Simulation summary

[AM05] Cd5ZnTe6 (P31m, No. 157): unit cell volume = 405.4 Å³, number of formula units Z = 1
[r²SCAN+D3(BJ)] GaB2N2P (P3m1, No. 156): conventional cell volume (12 atoms) = 127.7 Å³
[r²SCAN+rVV10] CrBi2SbS6 (P21/m, No. 11): cell volume V (40 atoms) = 938.0 Å³
[PBE] Ti3HfO8 (P3m1, No. 156): cell volume V = 311.6 Å³, number of atoms in the cell = 12
[r²SCAN+rVV10] RbGeCl3 (P21/m, No. 11): unit cell volume = 295.6 Å³, number of formula units Z = 2
[LDA] GeSiO4 (Cmmm, No. 65): unit cell volume = 100.1 Å³, number of atoms in the cell = 12
[vdW-DF2] W4MoC5 (Amm2): conventional cell volume = 222.7 Å³, number of formula units Z = 2
[r2SCAN] AgCu3 (Pmm2, No. 25): cell volume V = 52.11 Å³, number of atoms in the cell = 4
[r²SCAN+SOC] Ca2LaGaN (P4/mmm): volume of the conventional unit cell (5 atoms) = 119.0 Å³
[r2SCAN] FeNiNaO4 (P2/m, No. 10): unit cell volume (Z = 2) = 154.7 Å³
[PBEsol+U] TeMoO6 (P4/mmm, No. 123): unit cell volume (8 atoms) = 108.4 Å³, volume per atom = 13.55 Å³
[LDA] GeP2Se4 (I-4m2, No. 119): cell volume = 283.6 Å³, number of atoms in the cell = 14
[r2SCAN] LuGe (Cmcm, No. 63): unit cell volume (8 atoms) = 167.6 Å³
[PBEsol+D3] ZnTe: conventional cell volume (8 atoms) = 216.1 Å³
[r²SCAN+rVV10] FeLa4Sb2Se10 (Pbcm, No. 57): unit cell volume = 1716 Å³, number of atoms in the cell = 68, volume per atom = 25.24 Å³
[r2SCAN] AgLa (Pm-3m, No. 221): cell volume V = 55.65 Å³, number of atoms in the cell = 2, volume per atom = 27.82 Å³
[HSE06] Ga4In2PSb5 (P3m1, No. 156): conventional cell volume = 351.8 Å³, number of atoms in the cell = 12
[r2SCAN] NbTi2NiN5 (C2/m, No. 12): unit cell volume = 348.1 Å³, number of atoms in the cell = 36
[r2SCAN] Si2Ge3C (Imm2): cell volume = 214.5 Å³, number of formula units Z = 2
[PET-OMat-S (machine-learned potential)] NiPdPt2Si4 (Pm, No. 6): unit-cell volume (Z = 1) = 115.8 Å³
[PET-OMat-S (machine-learned potential)] VLiS2 (P-3m1, No. 164): cell volume = 59.08 Å³, number of atoms in the cell = 4, volume per atom = 14.77 Å³
[HSE06] MgHf5 (P4/mmm, No. 123): volume of the conventional unit cell (6 atoms) = 136.6 Å³, volume per atom = 22.77 Å³
[r²SCAN+rVV10] Al2MgH8 (P1, No. 1): cell volume = 109.3 Å³, number of formula units Z = 1
[HISS+SOC] SrW2O6 (C2/m): cell volume = 248.9 Å³, number of atoms in the cell = 18